Simulation summary

[r²SCAN+rVV10] a-Al0.83Hf0.17O1.001N0.389 (remark: a learned potential made the glass): gravimetric density = 4.616 g/cm^3, modulus of elasticity in tension = 181.501 GPa, mean coordination of the cations = 4.659, mean nearest-neighbour bond distance = 1.900 angstrom, formation energy E_f = -2.723 eV per atom
[r2SCAN] monoclinic WO3 (P21/c): volumetric mass density = 7.18 g/cm^3, energy relative to the most stable decomposition products = -48 meV/atom, cohesion energy = 6.44 eV per atom [observed: density 7.16 g/cm³, cohesive energy 2439.8 kJ/mol (atomisation enthalpy at 298 K)]
[r²SCAN+rVV10] Hf2TiGeO8 (#82): volumetric mass density = 8.08 g/cm^3, energy relative to the most stable decomposition products = -2 meV/atom, cohesion energy = 7.03 eV per atom
[r²SCAN+rVV10] BeZnSnAs2Po (#156): volumetric mass density = 6.12 g/cm^3, energy relative to the most stable decomposition products = 70 meV/atom, cohesion energy = 3.12 eV per atom, N(EF) = 0.01 per eV per atom
[r2SCAN] MnCoGe (#62): volumetric mass density = 7.96 g/cm^3, cohesion energy = 4.17 eV per atom, N(EF) = 0.161 per eV per atom
[r2SCAN] SiC (#44): volumetric mass density = 3.056 g/cm^3, average nearest-neighbor distance = 1.767 angstrom, a-axis length = 3.093 angstrom, length of lattice vector b = 9.388 angstrom, c-axis lattice parameter = 4.502 angstrom, mean radius of the first coordination shell around the silicon site = 1.917 angstrom [observed: SiC (moissanite, P63mc): density 3.22 g/cm³ (single crystal)]
[PBEsol] Cd2AgZn (#6): volumetric mass density = 9.251 g/cm^3, average nearest-neighbor distance = 2.749 angstrom, a-axis length = 2.951 angstrom, length of lattice vector b = 4.510 angstrom, c-axis lattice parameter = 5.542 angstrom, conventional-cell β = 104.3 deg
[r²SCAN+rVV10] In4SnSe8 (#81): volumetric mass density = 5.27 g/cm^3, energy relative to the most stable decomposition products = 32 meV/atom, cohesion energy = 3.33 eV per atom
[r2SCAN] ScCuSn (#216): volumetric mass density = 6.34 g/cm^3, energy relative to the most stable decomposition products = -134 meV/atom, cohesion energy = 4.33 eV per atom, N(EF) = 0.14 per eV per atom
[r2SCAN] Fe5ZnGa2 (#139): volumetric mass density = 8.06 g/cm^3
[r²SCAN+rVV10] Tl2ThTe3 (#12): volumetric mass density = 7.68 g/cm^3, energy relative to the most stable decomposition products = -30 meV/atom, cohesion energy = 4.02 eV per atom
[r²SCAN+rVV10] Ba2Mg3AgBi4 (#115) (remark: elastically unstable): volumetric mass density = 6.94 g/cm^3
[r2SCAN] Co80P20 amorphous alloy (remark: a learned potential made the glass): specific mass = 8.12 g/cm^3
[r2SCAN] Hf2FeIr (#123): volumetric mass density = 15.2 g/cm^3
[r²SCAN+rVV10] a-Hf0.52Al0.48O0.773N0.658 (remark: a learned potential made the glass): gravimetric density = 7.230 g/cm^3, modulus of elasticity in tension = 177.006 GPa, mean coordination of the cations = 5.104, mean nearest-neighbour bond distance = 2.017 angstrom, formation energy E_f = -2.541 eV per atom
[r2SCAN] MnCoSi (#189): volumetric mass density = 6.55 g/cm^3, energy relative to the most stable decomposition products = 24 meV/atom, cohesion energy = 4.65 eV per atom, N(EF) = 0.52 per eV per atom